DFT results

DFT-r2SCAN predicts that the H interstitial in ordered Mg0.5Cd0.5O [R-3m] has a volume occupied by a single inserted H atom of 9.5 Å³ and a net spin moment change of the simulation cell after inserting one hydrogen atom of 0.00 μB.